Calculated properties

r²SCANh predicts that Ba$_{3}$ZnTiWO$_{9}$ (P3m1) has a unit cell volume (15 atoms) of 198.9 Å³.
PBEsol gives VSiC$_{2}$ (P6$_{3}$mc) a volume of the unit cell of 86.66 Å³ and a number of formula units Z of 2.
MACE-MPA-0+D3(BJ) (machine-learned potential) predicts that Mg$_{2}$Zn$_{3}$S$_{4}$O (C2) has a unit cell volume (20 atoms) of 368.7 Å³.
MS-B86bl predicts that Pb$_{2}$AlNbO$_{6}$ (Fm$\bar{3}$m) has a volume of the unit cell (Z = 4) of 490.7 Å³.
r2SCAN gives PbPO$_{2}$Br (I4mm) a conventional cell volume (Z = 2) of 176.4 Å³.
r2SCAN predicts that Pd2PtZnAl2 (Pmc21) has a conventional cell volume of 170.2 Å³ and a number of atoms in the cell of 12.
r2SCAN predicts that RbCuO2 (C2/c) has a unit-cell volume (16 atoms) of 315.6 Å³ and a volume per atom of 19.72 Å³.
PW91 predicts that rock-salt PbSe has a unit-cell volume (8 atoms) of 238.8 Å³.
PET-OMat-S+D3(BJ) (machine-learned potential) predicts that MgB$_{2}$C$_{2}$ (P$\bar{3}$m1) has a unit-cell volume of 36.19 Å³ and a number of formula units Z of 1.
SevenNet-0 (machine-learned potential) gives Be4Fe3RuSi4 (Imm2) a volume of the unit cell of 246.8 Å³ and a number of formula units Z of 2.
r2SCAN gives EuV$_{2}$O$_{6}$ (C2/m) a conventional cell volume (Z = 2) of 264.8 Å³ and a volume per atom of 14.71 Å³.
PBEsol gives Ba$_{2}$ZnAsBi (Cmc2$_{1}$) a conventional cell volume of 665.8 Å³ and a number of formula units Z of 4.
r²SCANh gives ScNb3O6 (R-3c) a cell volume V (hexagonal axes) of 708.0 Å³ and a number of formula units Z of 6.
r2SCAN gives Sc$_{2}$MoN$_{4}$ (R3m) a unit cell volume (hexagonal axes, Z = 3) of 222.8 Å³.
r2SCAN gives Ni$_{5}$Pt$_{7}$ (Pmmm) a cell volume (Z = 1) of 164.4 Å³ and a volume per atom of 13.70 Å³.
PBE predicts that TiAl$_{2}$ (Fm$\bar{3}$m) has a unit cell volume (12 atoms) of 239.0 Å³.